DFT results

compound & space group & system & lab value & functional & result \\
\hline
MgSc3N & Pm-3m & - & - & DFT (r2SCAN) & ν (Hill average) 0.235; longitudinal acoustic velocity (polycrystalline average) 7.594 km s⁻¹; transverse sound velocity v$_t$ of the polycrystalline aggregate 4.469 km s⁻¹; Debye temperature from elastic constants 557.9 K \\
Ca1 O1 Sr3 & Pm$\bar{3}$m & - & - & DFT-PBEsol & ν (Hill average) 0.316 \\
zinc blende CuI & - & at 1 GPa & CuI (zincblende, F-43m) at ambient pressure: longitudinal speed of sound 2.797 km/s (single crystal, 300 K, Hill average of single-crystal constants, ultrasonic pulse), Debye temperature 181 K & DFT (LDA) & ν (Hill average) 0.366; longitudinal acoustic velocity (polycrystalline average) 3.660 km s⁻¹; transverse sound velocity v$_t$ of the polycrystalline aggregate 1.685 km s⁻¹; Debye temperature from elastic constants 193.5 K \\
Ag1 As1 Ba2 & Fm$\bar{3}$m & - & - & DFT-PBEsol & ν (Hill average) 0.245; longitudinal acoustic velocity (polycrystalline average) 3.281 km s⁻¹; transverse sound velocity v$_t$ of the polycrystalline aggregate 1.908 km s⁻¹; Debye temperature from elastic constants 201.2 K \\
ordered Ti$_{0.5}$Zr$_{0.5}$Zn & Fm$\bar{3}$m & - & - & hybrid DFT (HSE06) & ν (Hill average) 0.293; longitudinal acoustic velocity (polycrystalline average) 5.334 km s⁻¹; transverse sound velocity v$_t$ of the polycrystalline aggregate 2.885 km s⁻¹; Debye temperature from elastic constants 373.1 K \\
Al1 Rh7 & Fm$\bar{3}$m & - & - & DFT-PBEsol & ν (Hill average) 0.265; longitudinal acoustic velocity (polycrystalline average) 6.436 km s⁻¹; transverse sound velocity v$_t$ of the polycrystalline aggregate 3.640 km s⁻¹; Debye temperature from elastic constants 506.6 K \\
rock-salt CaTe & Fm-3m & - & - & PET-OMAD-S (machine-learned potential) & ν (Hill average) 0.246; longitudinal acoustic velocity (polycrystalline average) 4.128 km s⁻¹; transverse sound velocity v$_t$ of the polycrystalline aggregate 2.395 km s⁻¹; Debye temperature from elastic constants 251.5 K \\